Calculated properties

* AgB<sub>3</sub>O<sub>5</sub> (Pna2<sub>1</sub>), hole transport: r2SCAN with spin–orbit coupling (remark: The holes are so heavy that they may hop rather than move in bands, which the calculation assumes) Seebeck coefficient at 300 K (doping 1e+18 per cm³) 782 μV/K, Seebeck coefficient at 300 K (doping 1e+19 per cm³) 583 μV/K, Seebeck coefficient at 300 K (doping 1e+20 per cm³) 384 μV/K, Seebeck coefficient at 300 K (doping 1e+21 per cm³) 182 μV/K
* SrBi6V4O20 (P-1), holes: r2SCAN with spin–orbit coupling Seebeck coefficient at 300 K (doping 1e+18 per cm³) 687 μV/K, Seebeck coefficient at 300 K (doping 1e+19 per cm³) 488 μV/K, Seebeck coefficient at 300 K (doping 1e+20 per cm³) 290 μV/K, Seebeck coefficient at 300 K (doping 1e+21 per cm³) 86 μV/K
* Sr(NH2)2 (I41/amd), holes: r2SCAN with spin–orbit coupling Seebeck coefficient at 300 K (doping 1e+18 per cm³) 718 μV/K, Seebeck coefficient at 300 K (doping 1e+19 per cm³) 520 μV/K, Seebeck coefficient at 300 K (doping 1e+20 per cm³) 325 μV/K, Seebeck coefficient at 300 K (doping 1e+21 per cm³) 149 μV/K
* ZnS (zinc(II) sulfide) (P3m1), hole transport: r2SCAN with spin–orbit coupling Seebeck coefficient at 300 K (doping 1e+18 per cm³) 550 μV/K, Seebeck coefficient at 300 K (doping 1e+19 per cm³) 354 μV/K, Seebeck coefficient at 300 K (doping 1e+20 per cm³) 178 μV/K, Seebeck coefficient at 300 K (doping 1e+21 per cm³) 66 μV/K
* BaSrTi<sub>2</sub>O<sub>6</sub> (BST 50/50) (P4/mmm), conduction electrons: r2SCAN with spin–orbit coupling Seebeck coefficient at 300 K (doping 1e+18 per cm³) -611 μV/K, Seebeck coefficient at 300 K (doping 1e+19 per cm³) -414 μV/K, Seebeck coefficient at 300 K (doping 1e+20 per cm³) -226 μV/K, Seebeck coefficient at 300 K (doping 1e+21 per cm³) -83 μV/K
* MoCu<sub>2</sub>O<sub>4</sub> (Fddd), conduction electrons: HSE06 with spin–orbit coupling Seebeck coefficient at 300 K (doping 1e+18 per cm³) -696 μV/K, Seebeck coefficient at 300 K (doping 1e+19 per cm³) -498 μV/K, Seebeck coefficient at 300 K (doping 1e+20 per cm³) -301 μV/K, Seebeck coefficient at 300 K (doping 1e+21 per cm³) -121 μV/K
* WAlYO<sub>6</sub> (P-31c), conduction electrons: HSE06 with spin–orbit coupling Seebeck coefficient at 300 K (doping 1e+18 per cm³) -526 μV/K, Seebeck coefficient at 300 K (doping 1e+19 per cm³) -330 μV/K, Seebeck coefficient at 300 K (doping 1e+20 per cm³) -153 μV/K, Seebeck coefficient at 300 K (doping 1e+21 per cm³) -70 μV/K
* Ga<sub>2</sub>Ag<sub>2</sub>SeS<sub>3</sub> (C2), hole transport: r2SCAN with spin–orbit coupling Seebeck coefficient at 300 K (doping 1e+18 per cm³) 528 μV/K, Seebeck coefficient at 300 K (doping 1e+19 per cm³) 337 μV/K, Seebeck coefficient at 300 K (doping 1e+20 per cm³) 184 μV/K, Seebeck coefficient at 300 K (doping 1e+21 per cm³) 92 μV/K
* Ba3YScS6 (R-3c), electrons: HSE06 with spin–orbit coupling Seebeck coefficient at 300 K (doping 1e+18 per cm³) -663 μV/K, Seebeck coefficient at 300 K (doping 1e+19 per cm³) -464 μV/K, Seebeck coefficient at 300 K (doping 1e+20 per cm³) -265 μV/K, Seebeck coefficient at 300 K (doping 1e+21 per cm³) -67 μV/K
* In<sub>5</sub>S<sub>5</sub>Br (Pmn2<sub>1</sub>), hole transport: r2SCAN with spin–orbit coupling Seebeck coefficient at 300 K (doping 1e+18 per cm³) 510 μV/K, Seebeck coefficient at 300 K (doping 1e+19 per cm³) 314 μV/K, Seebeck coefficient at 300 K (doping 1e+20 per cm³) 133 μV/K
* Tm<sub>2</sub>O<sub>2</sub>CN<sub>2</sub> (P-3m1), hole transport: HSE06 hybrid DFT Seebeck coefficient at 300 K (doping 1e+18 per cm³) 718 μV/K, Seebeck coefficient at 300 K (doping 1e+19 per cm³) 520 μV/K, Seebeck coefficient at 300 K (doping 1e+20 per cm³) 322 μV/K, Seebeck coefficient at 300 K (doping 1e+21 per cm³) 127 μV/K
* tetragonal diruthenium trisilicide, conduction electrons: HSE06 with spin–orbit coupling Seebeck coefficient at 300 K (doping 1e+18 per cm³) -544 μV/K, Seebeck coefficient at 300 K (doping 1e+19 per cm³) -347 μV/K, Seebeck coefficient at 300 K (doping 1e+20 per cm³) -166 μV/K, Seebeck coefficient at 300 K (doping 1e+21 per cm³) -65 μV/K
* BaSrGa4O8 (Imm2), holes: HSE06 with spin–orbit coupling Seebeck coefficient at 300 K (doping 1e+18 per cm³) 710 μV/K, Seebeck coefficient at 300 K (doping 1e+19 per cm³) 512 μV/K, Seebeck coefficient at 300 K (doping 1e+20 per cm³) 320 μV/K, Seebeck coefficient at 300 K (doping 1e+21 per cm³) 158 μV/K
* K2S (Fm-3m), holes: r2SCAN with spin–orbit coupling (remark: The holes are so heavy that they may hop rather than move in bands, which the calculation assumes) Seebeck coefficient at 300 K (doping 1e+18 per cm³) 885 μV/K, Seebeck coefficient at 300 K (doping 1e+19 per cm³) 686 μV/K, Seebeck coefficient at 300 K (doping 1e+20 per cm³) 488 μV/K, Seebeck coefficient at 300 K (doping 1e+21 per cm³) 293 μV/K
* ZnS2 (Pa-3), electrons: HSE06 with spin–orbit coupling Seebeck coefficient at 300 K (doping 1e+18 per cm³) -586 μV/K, Seebeck coefficient at 300 K (doping 1e+19 per cm³) -388 μV/K, Seebeck coefficient at 300 K (doping 1e+20 per cm³) -200 μV/K, Seebeck coefficient at 300 K (doping 1e+21 per cm³) -66 μV/K
* sodalite-type WAl<sub>6</sub>Sr<sub>4</sub>O<sub>16</sub> (I-43m), hole transport: r2SCAN with spin–orbit coupling Seebeck coefficient at 300 K (doping 1e+18 per cm³) 581 μV/K, Seebeck coefficient at 300 K (doping 1e+19 per cm³) 384 μV/K, Seebeck coefficient at 300 K (doping 1e+20 per cm³) 196 μV/K, Seebeck coefficient at 300 K (doping 1e+21 per cm³) 60 μV/K
* V<sub>3</sub>AgO<sub>8</sub> (P2<sub>1</sub>/m), hole transport: r2SCAN with spin–orbit coupling (remark: The undoped crystal's own electrons and holes change the coefficient by 10 μV/K or more up to 10¹⁸ per cm³ at 600 K and up to 10²⁰ at 900 K, and the second set's often at heavier doping and lower temperature too. Those values, of which some even have their sign reversed, hang on the gap, and on giving electrons and holes the same relaxation time. r2SCAN usually makes a gap too narrow. HSE06 gives these bands a gap of 2.04 eV; The holes are so heavy that they may hop rather than move in bands, which the calculation assumes) Seebeck coefficient at 300 K (doping 1e+18 per cm³) 766 μV/K, Seebeck coefficient at 300 K (doping 1e+19 per cm³) 568 μV/K, Seebeck coefficient at 300 K (doping 1e+20 per cm³) 369 μV/K, Seebeck coefficient at 300 K (doping 1e+21 per cm³) 170 μV/K
* CaMoO<sub>4</sub> (calcium molybdenum oxide) (C2/m), hole transport: HSE06 with spin–orbit coupling (remark: The holes are so heavy that they may hop rather than move in bands, which the calculation assumes) Seebeck coefficient at 300 K (doping 1e+18 per cm³) 748 μV/K, Seebeck coefficient at 300 K (doping 1e+19 per cm³) 550 μV/K, Seebeck coefficient at 300 K (doping 1e+20 per cm³) 351 μV/K, Seebeck coefficient at 300 K (doping 1e+21 per cm³) 154 μV/K
* InAgF<sub>4</sub> (P2<sub>1</sub>/c), conduction electrons: r2SCAN with spin–orbit coupling Seebeck coefficient at 300 K (doping 1e+18 per cm³) -397 μV/K, Seebeck coefficient at 300 K (doping 1e+19 per cm³) -207 μV/K, Seebeck coefficient at 300 K (doping 1e+20 per cm³) -65 μV/K
* SbAs<sub>3</sub>Se<sub>6</sub> (P2<sub>1</sub>/m), hole transport: r2SCAN with spin–orbit coupling (remark: The undoped crystal's own electrons and holes change the coefficient by 10 μV/K or more up to 10¹⁸ per cm³ at 600 K and up to 10¹⁹ at 900 K, and the second set's often at heavier doping and lower temperature too. Those values, of which some even have their sign reversed, hang on the gap, and on giving electrons and holes the same relaxation time. r2SCAN usually makes a gap too narrow. HSE06 gives these bands a gap of 0.91 eV) Seebeck coefficient at 300 K (doping 1e+18 per cm³) 540 μV/K, Seebeck coefficient at 300 K (doping 1e+19 per cm³) 343 μV/K, Seebeck coefficient at 300 K (doping 1e+20 per cm³) 160 μV/K, Seebeck coefficient at 300 K (doping 1e+21 per cm³) 21 μV/K
* anti-Ruddlesden-Popper Ca<sub>4</sub>P<sub>2</sub>O, conduction electrons: HSE06 with spin–orbit coupling Seebeck coefficient at 300 K (doping 1e+18 per cm³) -368 μV/K, Seebeck coefficient at 300 K (doping 1e+19 per cm³) -180 μV/K, Seebeck coefficient at 300 K (doping 1e+20 per cm³) -55 μV/K
* SnAlAgSe<sub>4</sub> (I-4), hole transport: HSE06 with spin–orbit coupling Seebeck coefficient at 300 K (doping 1e+18 per cm³) 423 μV/K, Seebeck coefficient at 300 K (doping 1e+19 per cm³) 242 μV/K, Seebeck coefficient at 300 K (doping 1e+20 per cm³) 135 μV/K, Seebeck coefficient at 300 K (doping 1e+21 per cm³) 103 μV/K
* pseudobrookite TiSc<sub>2</sub>O<sub>5</sub>, hole transport: r2SCAN with spin–orbit coupling Seebeck coefficient at 300 K (doping 1e+18 per cm³) 617 μV/K, Seebeck coefficient at 300 K (doping 1e+19 per cm³) 420 μV/K, Seebeck coefficient at 300 K (doping 1e+20 per cm³) 229 μV/K, Seebeck coefficient at 300 K (doping 1e+21 per cm³) 89 μV/K
* terlinguaite (Hg<sub>2</sub>OCl), conduction electrons: HSE06 with spin–orbit coupling Seebeck coefficient at 300 K (doping 1e+18 per cm³) -616 μV/K, Seebeck coefficient at 300 K (doping 1e+19 per cm³) -418 μV/K, Seebeck coefficient at 300 K (doping 1e+20 per cm³) -225 μV/K, Seebeck coefficient at 300 K (doping 1e+21 per cm³) -58 μV/K